{"compound": "AgMg2InS4", "space_group": "Cm", "method": "r²SCAN", "remark": "signs depend on the cell's orientation", "r31 [pm/V]": 2.22, "r62 [pm/V]": -1.90, "r23 [pm/V]": 1.24, "r53 [pm/V]": 1.17, "r11 [pm/V]": 0.95, "r21 [pm/V]": -0.85}